a thermal average over PBEsol's bands (fitted to HSE06's, with spin-orbit coupling) run on BaCeN2 (space group P63/mmc) finished: HSE06 hole conductivity mass m*_cond = 0.907 m_e